Calculated properties

According to DFT-r2SCAN, Ba2PdAu in P21/m has a R(450 nm) of 42 %, a R(550 nm) of 42 %, a R(633 nm) of 44 % and a R(650 nm) of 44 %.

At the DFT-r2SCAN level, Sr3InAlSi2 (strontium indium aluminum silicide) in Imm2 shows a R(450 nm) of 44 %, a R(550 nm) of 44 %, a R(633 nm) of 39 % and a R(650 nm) of 39 %.

According to DFT-r2SCAN, CaMgGa intermetallic in Pmmn has a R(450 nm) of 58 %, a R(550 nm) of 72 %, a R(633 nm) of 68 % and a R(650 nm) of 66 %.

At the r²SCAN+rVV10 level, ZrTaS4 (zirconium tantalum sulfide) in P2/m shows a R(450 nm) of 34 %, a R(550 nm) of 37 %, a R(633 nm) of 33 % and a R(650 nm) of 33 %.

According to DFT-r2SCAN, LuNbB4 (lutetium niobium boride) in P6/mmm has a R(450 nm) of 49 %, a R(550 nm) of 52 %, a R(633 nm) of 54 % and a R(650 nm) of 54 %.

According to DFT-r2SCAN, LaZrNi2As2 in P-3m1 has a R(450 nm) of 39 %, a R(550 nm) of 41 %, a R(633 nm) of 44 % and a R(650 nm) of 44 %.

At the DFT-r2SCAN level, SrNb3S6 (strontium niobium sulfide) in P6_3/mcm shows a R(450 nm) of 38 %, a R(550 nm) of 34 %, a R(633 nm) of 32 % and a R(650 nm) of 31 %.

According to DFT-r2SCAN, La2NiAuN (lanthanum nickel gold nitride) in P4/mmm has a R(450 nm) of 46 %, a R(550 nm) of 54 %, a R(633 nm) of 53 % and a R(650 nm) of 53 %.